{"compound": "monoclinic Ag₂CdSiSeTe₃", "space_group": "Cm, #8", "system": "(010) face, thickness t = 8.8 Å", "method": "hybrid DFT (HSE06)", "average nearest-neighbour interatomic distance [Å]": 2.544, "separation of the film's two opposite outermost atomic planes [Å]": 8.780, "closest atom–atom distance [Å]": 2.377}
{"compound": "tetragonal Ag₂Pt₅", "space_group": "I4/mmm, #139", "system": "in the Ag₂Ru₅ lattice", "method": "DFT (r2SCAN)", "average nearest-neighbour interatomic distance [Å]": 2.708, "mean bond length between the Pt site and its 12 nearest neighbours [Å]": 2.734}
{"compound": "In4P3As", "system": "(11-20) film, about 10 Å thick ({110} on the underlying cubic axes), with N for the outermost As", "method": "DFT (PBEsol)", "average nearest-neighbour interatomic distance [Å]": 2.465, "geometric thickness (center to center of the outermost atoms) [Å]": 8.736, "nearest-neighbour distance from a substitution site to the rest of the slab [Å]": 2.090}
{"compound": "tetragonal NaPb₂GaO₄", "space_group": "I4̄2m, #121", "system": "in the NaCd₂GaO₄ lattice", "method": "DFT (PBEsol)", "average nearest-neighbour interatomic distance [Å]": 1.988, "mean bond length between the Pb site and its 4 nearest neighbours [Å]": 2.298}
{"compound": "Au2Al", "space_group": "Cmc21", "system": "(010) surface, 13.3 Å film", "method": "DFT (r2SCAN)", "average nearest-neighbour interatomic distance [Å]": 2.599, "separation of the film's two opposite outermost atomic planes [Å]": 11.29, "closest atom–atom distance [Å]": 2.537}
{"compound": "VCu3", "space_group": "Pm-3m", "system": "on the lattice of VIr3", "method": "DFT (r2SCAN)", "average nearest-neighbour interatomic distance [Å]": 2.694, "mean bond length between the Cu site and its 12 nearest neighbours [Å]": 2.694}
{"compound": "tetragonal Ge₂Si", "space_group": "I4̄m2, #119", "system": "sheared by +4.5% between the [001] and [110] axes", "method": "DFT (r2SCAN)", "average nearest-neighbour interatomic distance [Å]": 2.393, "distance from silicon to the closest atom in its first coordination shell [Å]": 2.386, "maximum first-shell bond length around silicon [Å]": 2.428}
{"compound": "hexagonal Ti₂Ge", "space_group": "P6₃/mmc, #194", "system": "in the Ti₂Sn lattice", "method": "DFT (r2SCAN)", "average nearest-neighbour interatomic distance [Å]": 2.757, "mean bond length between the Ge site and its 11 nearest neighbours [Å]": 2.931}
{"compound": "ZnTe", "system": "sheared by +3% between the [001] and [110] axes", "method": "DFT (r2SCAN)", "average nearest-neighbour interatomic distance [Å]": 2.634, "distance from zinc to the closest atom in its first coordination shell [Å]": 2.634, "maximum first-shell bond length around zinc [Å]": 2.661}
{"compound": "YHBrI", "space_group": "P63mc", "system": "+2% uniaxial strain along [0001], other dimensions held", "method": "HSE06+D3", "average nearest-neighbour interatomic distance [Å]": 2.626, "distance from yttrium to the closest atom in its first coordination shell [Å]": 2.251, "maximum first-shell bond length around yttrium [Å]": 2.251}
{"compound": "As2SnTeSe4", "space_group": "P1", "system": "on the lattice of Sb2SnTeSe4", "method": "DFT (PBEsol)", "average nearest-neighbour interatomic distance [Å]": 2.485, "mean bond length between the As site and its 3 nearest neighbours [Å]": 2.515}
{"compound": "rhombohedral La₂AsTe", "space_group": "R3̄m, #166", "system": "(112̄0)-plane biaxial strain: +1%, cell clamped out of plane", "method": "DFT (r2SCAN)", "average nearest-neighbour interatomic distance [Å]": 3.132, "distance from arsenic to the closest atom in its first coordination shell [Å]": 3.070, "maximum first-shell bond length around arsenic [Å]": 3.086}